compound; space group; method; abs(CQ) for Al [MHz]; Al NQR frequency ν_NQR (highest line) [MHz]
triclinic BiAlBr6; P-1, #2; r²SCAN+rVV10; 3.30; 0.976